Within DFT-r2SCAN, the Ti-Pd-Sn compound Ti8PdSn2 (C2/m) is found to have a K0 of 116 GPa.
NiAs-type chromium(II) selenide (P63/mmc) was studied in DFT-r2SCAN, where its spectral reflectance R(λ) at 450 nm equals 17 %, its spectral reflectance R(λ) at 550 nm equals 17 %, its spectral reflectance R(λ) at 633 nm equals 31 % and its spectral reflectance R(λ) at 650 nm equals 36 %.
Within r2SCAN+rVV10 shifted to the HSE06 gap, Rb4ZnSb2 (R-3m) is found to have a long-wavelength refractive index of 2.32, an ε∞ of 5.37, a n(589 nm) of 2.93, a long-wavelength Δn of 0.520, a Δn(589 nm) of 0.938 and an optical absorption edge at 1 μm⁻¹ (direct transitions only) of 2.11 eV.
Ir_{V} in IrV3O9 (iridium vanadium oxide) (C2/c) (Wyckoff position 4e (0, 0.47, 0.25), at the chemical potential limit most favorable to the defect) was studied in r2SCAN with HSE06 band edges (remark: further charges may be stable), where its formation energy (EF = Eg/2) equals 2.80 eV.